Simulation summary

1. Bi1 Hf1 (space group Pmmn, No. 59): r2SCAN+rVV10 elastic tensor component C44 14.6 GPa, elastic tensor component C55 13.8 GPa, elastic tensor component C66 57.1 GPa
2. Ir1 La2 Na1 O6 (space group P2_1/c, No. 14): r2SCAN elastic tensor component C44 62.2 GPa, elastic tensor component C55 43.2 GPa, elastic tensor component C66 66.4 GPa, elastic tensor component C15 6.7 GPa, elastic tensor component C25 -8.6 GPa, elastic tensor component C35 8.7 GPa
3. C8H18Cl2Cu2S2 (space group P2_1/c, No. 14): r2SCAN+rVV10 elastic tensor component C46 6.3 GPa
4. In1 Sc2 Ti1 (space group Cmcm, No. 63): r2SCAN elastic tensor component C11 114 GPa, elastic tensor component C12 52.6 GPa, elastic tensor component C13 42.1 GPa, elastic tensor component C22 137 GPa, elastic tensor component C23 40.9 GPa, elastic tensor component C33 144 GPa